First-principles data

crystal	space group	case	theory	result
As1 In1 S3	Cmc2_1, orthorhombic	sulfur antisite on the arsenic site	r²SCAN+rVV10 with HSE06 band edges	emission width at 300 K (electron capture at charge 0) 0.33 eV
As1 Cd1 Cs1 Se3	P2_1/c, monoclinic	cadmium antisite on the cesium site	r²SCAN+rVV10 with HSE06 band edges	emission width at 300 K (hole capture at charge 0) 0.42 eV